ZrNi2Ga4 (space group Pnma)
functional: r²SCAN
Ni–Ga nearest-neighbor distance: 2.39 Å
Zr–Ga nearest-neighbor distance: 2.81 Å

VFe5Ni6 (space group C2/m)
functional: r²SCAN
first-neighbor distance r(Ni–Ni): 2.49 Å
first-neighbor distance r(Fe–Fe): 2.50 Å
V–Fe nearest-neighbor distance: 2.50 Å

C8H2Cl5N (space group P2_1/m)
functional: r2SCAN+rVV10
C–H nearest-neighbor distance: 1.08 Å
C–N nearest-neighbor distance: 1.28 Å
first-neighbor distance r(C–C): 1.38 Å
C–Cl nearest-neighbor distance: 1.70 Å

La3CoSn (space group P-1)
functional: r²SCAN
La–Co nearest-neighbor distance: 2.41 Å
Co–Sn nearest-neighbor distance: 2.67 Å

NaNi2S3 (space group P-3m1)
functional: r²SCAN
Ni–S nearest-neighbor distance: 2.19 Å
Na–S nearest-neighbor distance: 2.94 Å

Ti3ON (space group R3c)
functional: r²SCAN
Ti–N nearest-neighbor distance: 2.06 Å
Ti–O nearest-neighbor distance: 2.07 Å

Hg2SiO4 (space group Fddd)
functional: r2SCAN+rVV10
Si–O nearest-neighbor distance: 1.64 Å
Hg–O nearest-neighbor distance: 2.05 Å

K2Pd3Ag (space group R-3m)
functional: r²SCAN
first-neighbor distance r(Pd–Pd): 2.79 Å
Pd–Ag nearest-neighbor distance: 2.82 Å
K–Ag nearest-neighbor distance: 3.27 Å

Hg2NiF8 (space group C2/m)
functional: r2SCAN+U+rVV10
Ni–F nearest-neighbor distance: 1.77 Å
Hg–F nearest-neighbor distance: 2.23 Å

WRuPt4 (space group C2/m)
functional: r²SCAN
first-neighbor distance r(Pt–Pt): 2.69 Å
Ru–Pt nearest-neighbor distance: 2.75 Å
W–Pt nearest-neighbor distance: 2.75 Å

MoAl3 (space group Immm)
functional: r²SCAN
first-neighbor distance r(Al–Al): 2.69 Å
Mo–Al nearest-neighbor distance: 2.69 Å

Mo4SiB (space group P4/mcc)
functional: r²SCAN
Mo–B nearest-neighbor distance: 2.37 Å
first-neighbor distance r(Si–Si): 2.43 Å